DFT results

r2SCAN meta-GGA run on amorphous Fe56Co20Zr13B11 (remark: a learned potential made the glass; this method failed its lab check) finished: vibrational thermal conductivity at 300 K = 0.80 W/(m K)
r2SCAN meta-GGA run on melt-quenched amorphous Fe0.52P0.25Co0.23 (remark: a learned potential made the glass; this method failed its lab check) finished: vibrational thermal conductivity at 300 K = 0.82 W/(m K)